DFT results

With r2SCAN, we obtain for Mg2CdTe3 (space group Cc, monoclinic) an electron-phonon coupling λ with 0.05 holes per atom in r2SCAN of 0.308, a logarithmic mean energy of the phonons that couple with 0.05 holes per atom in r2SCAN of 6.5 meV, a superconducting temperature by anisotropic theory with 0.05 holes per atom in r2SCAN of 0.0 K and a superconducting temperature with 0.05 holes per atom in r2SCAN of 0.0 K.